{"formula": "Heusler Fe₂VSi", "case": "double counting: fixed, bands: r2scan, kelvin: 600", "xc": "r2SCAN+DMFT at 600 K with a fixed double counting", "DMFT magnetic-ion character of the band-edge states (lesser of the two edge values, 0 if there is no gap or a broad band defines it) [%]": 0.00}
{"formula": "Mn₂AlC", "sg": "#166", "case": "double counting: fixed, bands: r2scan, kelvin: 600", "xc": "r2SCAN+DMFT at 600 K with a fixed double counting", "DMFT magnetic-ion character of the band-edge states (lesser of the two edge values, 0 if there is no gap or a broad band defines it) [%]": 0.00}